Simulation summary

- TaAl in Pm-3m, no. 221: PBEsol volume of the conventional unit cell 32.68 Å³, number of formula units Z 1
- Mg$_{2}$SiTe$_{4}$ in I-42m, no. 121: rVV10 cell volume V 487.7 Å³, number of formula units Z 2
- Mg2CdSc6In3 in C2/m: PBEsol cell volume (Z = 2) 519.7 Å³
- LiBiHf$_{2}$O$_{6}$ in C2/m, no. 12: MACE-MPA-0+D3(BJ) (machine-learned potential) cell volume (20 atoms) 305.2 Å³
- KBiW$_{2}$O$_{8}$ in I-4, no. 82: PBEsol unit-cell volume 337.8 Å³, number of formula units Z 2
- Ni$_{8}$SbP$_{2}$ in C2/m, no. 12: optPBE-vdW unit cell volume (Z = 2) 272.4 Å³
- TiCrGe in P-62m, no. 189: r²SCAN volume of the unit cell (Z = 3) 135.5 Å³
- Y$_{5}$B in P2$_{1}$/c, no. 14: r²SCAN volume of the unit cell 1380 Å³, number of atoms in the cell 48